Simulation summary

We ran DFT (r2SCAN) on ordered ZnGe0.5Si0.5N2 in I-42m and found that its electron band mass is 0.27 m0.

We ran hybrid DFT (HSE06) on Na3Cd2AuO6 in C2/m and found that its calculated VBM–CBM gap is 2.93 eV.

When Cu2NpO4 in C2/m is calculated with hybrid DFT (HSE06), the calculated energy gap for one spin direction is 4.06 eV.

We ran DFT (r2SCAN) on YRuSn3 in I4mm and found that its first-neighbor distance r(Ru–Sn) is 2.49 Å and its first-neighbor distance r(Y–Sn) is 3.38 Å.

We ran DFT (r2SCAN) on SrSc2Ga4 in Immm and found that its L* is 71, its colour parameter a* is 4, its b* is 2 and its C* value in CIELAB color space is 4.

When Na3Pb2PaSe6 in C2/m is calculated with r2SCAN+rVV10, the hull distance is 0.0 meV per atom, the cohesive energy per atom is 3.98 eV/atom, the ρ_calc is 6.12 g/cm^3 and the formation energy with SOC is -1.223 eV/atom.

When Sr8Rh3Ag2 in Cmmm is calculated with DFT (r2SCAN), the ħω_p is 1.86 eV, the √⟨v_F²⟩ is 3.30 ×10⁵ m/s, the λ × ρ_0 is 50.2 ×10⁻¹⁶ Ω m², the min. plasma freq. is 1.64 eV, the plasma frequency along the direction where it is highest is 2.03 eV and the resistivity–mean free path product along the best axis is 43.0 ×10⁻¹⁶ Ω m².

We ran DFT (r2SCAN) on LaY9Si8 in P21 and found that its average Bader volume of La is 24.6 Å³, its average Bader volume of Y is 17.2 Å³ and its average Bader volume of Si is 31.1 Å³.

We ran DFT (r2SCAN) on SrBiCuS3 in P21/m and found that its electron–LO-phonon coupling constant α_e is 1.87, its binding energy of the electron polaron is 57 meV, its Fröhlich polaron coupling constant for holes is 3.86, its hole polaron binding energy is 121 meV and its effective LO phonon energy ħω_LO is 29 meV.

When BaCaAu2In in I-4m2 is calculated with DFT (r2SCAN), the real relative permittivity (n² − k²) at 633 nm is -9.0 and the imaginary part of the dielectric function at 633 nm is 14.

We ran DFT (r2SCAN) on CsNH2SO3 in Pnma and found that its band center of the strongest IR absorption is 1247 cm⁻¹, its intensity of the strongest IR band is 519 km/mol, its infrared intensity sum is 3372 km/mol and its frequency of the highest polar LO mode is 3501 cm⁻¹.

We ran r2SCAN+rVV10 on Pd2B(101) on a Cu(111) substrate, coincidence cell 4 and found that its work of separation is 3.01 J m-2, its shortest distance across the interface is 2.09 Å and its work function difference (film minus the substrate) is 0.262 eV.

When Cu2V2O7 in P-1 is calculated with r2SCAN+U, the calculated lowest direct bandgap is 2.11 eV.

We ran r2SCAN+rVV10 shifted to the HSE06 gap on ordered Cs1.5Na1.5Bi in P3m1 and found that its calculated blueshift of the absorption onset from the bandgap is 0.39 eV, its direct-transition absorption onset at α = 10 × 10⁴ cm⁻¹ is 1.51 eV, its absorption coefficient at 589 nm from direct transitions is 44 per μm and its photovoltaic efficiency limit of a 0.5 μm film from direct optical transitions is 4.8 %.

We ran DFT (r2SCAN) on Gd2Rh5B4 in Fmmm and found that its n(Gd 5d) per atom summed over filled states is 2.0, its normalized first moment of the occupied Gd 5d projected density of states about E_F is -3.22 eV, its n(Gd 4f) per atom summed over filled states is 7.1, its normalized first moment of the occupied Gd 4f projected density of states about E_F is -5.60 eV, its n(Rh 4d) per atom summed over filled states is 8.1 and its normalized first moment of the occupied Rh 4d projected density of states about E_F is -3.77 eV.

When MnNi4Cu in P21/m is calculated with DFT (r2SCAN), the μ_Mn is 3.58 μ_B and the μ_Cu is 0.06 μ_B.

We ran DFT (r2SCAN) on Ca2Pd3Ga4Si in P-4m2 and found that its first-neighbor distance r(Pd–Ga) is 2.50 Å, its first-neighbor distance r(Ga–Si) is 2.55 Å and its first-neighbor distance r(Ca–Ga) is 3.16 Å.

When CaZr2SO8 in Cmmm is calculated with LAK, the calculated lowest direct bandgap is 2.818 eV.

We ran DFT (r2SCAN) on Ag4AuO4 in I4/m and found that its ħω_p is 2.42 eV, its √⟨v_F²⟩ is 2.60 ×10⁵ m/s, its λ × ρ_0 is 23.2 ×10⁻¹⁶ Ω m², its min. plasma freq. is 1.42 eV, its plasma frequency along the direction where it is highest is 3.67 eV and its resistivity–mean free path product along the best axis is 10.6 ×10⁻¹⁶ Ω m².

We ran DFT (r2SCAN) on ThPtGa in P-62m and found that its first-neighbor distance r(Pt–Ga) is 2.70 Å and its first-neighbor distance r(Th–Pt) is 3.01 Å.

When PdAu in Pm-3m is calculated with DFT (r2SCAN), the ε″ (interband, 0.5 eV) is 22, the ε″ (interband, 0.75 eV) is 16, the ε″ (interband, 1 eV) is 22, the ε″ (interband, 1.25 eV) is 27, the ε″ (interband, 1.5 eV) is 26 and the ε″ (interband, 2 eV) is 15.

When BiAlF6 in R-3 is calculated with DFT (r2SCAN) (remark: without LO-TO splitting), the highest optical phonon frequency at Γ is 595 cm⁻¹.

We ran PET-OMAD-S (machine-learned potential) on SrAsH in P21/m (-1.6% (010) biaxial strain) and found that its minimum optical phonon frequency ω_min at the Γ point (imaginary modes negative) is 57.65 cm⁻¹.

We ran DFT (PBEsol) on TiCoAgCu in P4mm (at 2 GPa) and found that its calculated VBM–CBM gap is 0.00 eV.

We ran r2SCANh on triclinic CaGe2O5 and found that its calculated lowest direct bandgap is 4.53 eV, its ρ_calc is 4.89 g/cm^3 and its signed distance to the hull of all other phases (positive above) is -10 meV per atom. Experiment gives CaGe2O5 (phase not stated) a density of 4.86 g/cm³.

We ran r2SCAN+rVV10 on MoSe2(0001) on a PtAs2(110) substrate and found that its work of separation is 0.361 J m-2, its shortest distance across the interface is 2.90 Å and its interface dipole is -0.0747 eV.

We ran hybrid DFT (HSE06) on H at an interstitial site neighboring H at an interstitial site in rhombohedral LaAlO3 in R-3c and found that its complex binding energy for (H_i-H_i)•• from H_i• + H_i• (energy released on pairing) is 0.06 eV and its complex binding energy for (H_i-H_i)× from H_i′ + H_i• (energy released on pairing) is 1.92 eV.

When electrons in BaGa4O7 in C2/c is calculated with r2SCAN with spin–orbit coupling, the S at carrier concentration 1e+18 cm⁻³ and T = 300 K is -368 uV/K, the S at carrier concentration 1e+19 cm⁻³ and T = 300 K is -181 uV/K and the S at carrier concentration 1e+20 cm⁻³ and T = 300 K is -53 uV/K.

When Li3RhH4 in Cmcm is calculated with DFT (r2SCAN), the modulus of rigidity is 26.3 GPa, the E is 65.1 GPa, the lateral contraction ratio ν is 0.24, the ρ_calc is 2.90 g/cm^3, the bulk modulus is 41.6 GPa and the A^U is 0.41.

We ran hybrid DFT (HSE06) on N at an interstitial site in amorphous gallium-oxygen (40 at.% Ga and 60 at.% O) (remark: this method missed its lab check; a learned potential made the glass) and found that its σ[ε_vert(0→+1) − E_VBM] over sites is 0.32 eV, its σ[ε_vert(-1→0) − E_VBM] over sites is 0.69 eV and its σ[ε_vert(-3→-2) − E_VBM] over sites is 0.47 eV.

When CeSi3N5 in P212121 is calculated with DFT (r2SCAN), the μ_Ce is 0.94 μ_B.

When Rb4ZrO4 in P-1 is calculated with DFT (r2SCAN), the hull distance is 0.0 meV per atom, the cohesive energy per atom is 4.43 eV/atom and the ρ_calc is 3.99 g/cm^3.